DFT results

Cu2F8GaSr (P-1, #2) by r2SCAN meta-GGA → elastic constant (C44) 21.0 GPa, elastic constant (C55) 21.9 GPa, elastic constant (C66) 34.6 GPa, elastic constant (C14) 4.8 GPa, elastic constant (C15) -9.7 GPa, elastic constant (C16) -9.4 GPa